When tetragonal La2MgRh2 intermetallic [P4/mbm] is calculated with r²SCAN, the CIE 1976 lightness is 80, the CIELAB a* is -1, the yellowness (b*) is 0.00 and the CIELAB chroma C* is 1. When tetragonal Ho2InGe2 (holmium indium germanide) [P4/mbm] is calculated with r²SCAN, the CIE 1976 lightness is 78, the CIELAB a* is 6, the yellowness (b*) is 0.00 and the CIELAB chroma C* is 6.